With DFT-PBEsol, we obtain for WV (I41/amd, tetragonal) a unit cell volume of 230.9 Å³ and a number of atoms in the cell of 16.
Calculations on Ga2AsBi (P-4m2) with DFT (r2SCAN) yield a unit cell volume (Z = 1) of 108.5 Å³ and a volume per atom of 27.13 Å³.
With DFT (r2SCAN), we obtain for NbTiO4 (Pmn21) a unit cell volume of 133.6 Å³ and a number of atoms in the cell of 12.
With DFT (LDA), we obtain for Pb4Se2TeS (Cm) a unit cell volume (16 atoms) of 441.3 Å³.
Calculations on K2Pb2O3 (I213) with DFT (r2SCAN) yield a unit-cell volume of 602.9 Å³ and a number of formula units Z of 4.
Calculations on SrMoN2 (Pna21) with DFT (r2SCAN) yield a unit-cell volume of 271.5 Å³ and a number of formula units Z of 4.
With r2SCAN+rVV10, we obtain for RuLaBa2O6 (P-1, triclinic) (remark: not the ground state) a volume of the conventional unit cell of 155.2 Å³ and a number of formula units Z of 1.
With DFT-PBEsol, we obtain for Sb5Se4 (I4/m, tetragonal) a unit cell volume (Z = 2) of 471.7 Å³.
Calculations on TaTl3O4 (P63, hexagonal) with hybrid DFT (HSE06) yield a cell volume V (16 atoms) of 445.0 Å³ and a volume per atom of 27.81 Å³.
With DFT (LDA), we obtain for RhRu (P-3m1, trigonal) a cell volume of 52.78 Å³ and a number of atoms in the cell of 4.
With DFT-PBEsol, we obtain for SiC (Pmm2, orthorhombic) a unit cell volume of 86.37 Å³ and a number of atoms in the cell of 8.
With hybrid DFT (HSE06), we obtain for HgCdSe2 (Cm, monoclinic) a cell volume V of 468.3 Å³ and a number of formula units Z of 4.
With DFT (r2SCAN), we obtain for In16Au2AgNi5 (I222, orthorhombic) a unit cell volume (Z = 2) of 946.1 Å³.
With optB88-vdW, we obtain for AlV3 (P4/mmm, tetragonal) a volume of the conventional unit cell (Z = 1) of 56.20 Å³.
With MACE-MPA-0 (machine-learned potential), we obtain for SnSi2GeO8 (P-1, triclinic) a volume of the conventional unit cell of 113.9 Å³ and a number of atoms in the cell of 12.
Calculations on SnAlTe2 (P4/mmm, tetragonal) with LAK yield a unit cell volume of 122.3 Å³ and a number of formula units Z of 1.